First-principles data

monoclinic C₁₂H₈Cl₂N₄Ni (P2₁/c, #14) | r²SCAN+rVV10 | effective density of valence states at 300 K: 3e+20 per cm³ | distance to the next valence band of its spin: 0.00 eV | distance to the valence top of the other spin: 0.37 eV
BaNi2F6 (P-31m) | r²SCAN+U | effective density of valence states at 300 K: 3e+20 per cm³ | distance to the next valence band of its spin: 0.07 eV | distance to the valence top of the other spin: 0.18 eV
monoclinic VPO₄·H₂O (C2/c, #15) | r²SCAN+U | effective density of valence states at 300 K: 1.1e+21 per cm³ | distance to the next valence band of its spin: 0.00 eV | distance to the valence top of the other spin: 1.47 eV
triclinic La[B(OH)₄](SO₄)·H₂O (P1̄, #2) | r²SCAN+rVV10 | effective density of valence states at 300 K: 2e+21 per cm³ | distance to the next valence band: 0.00 eV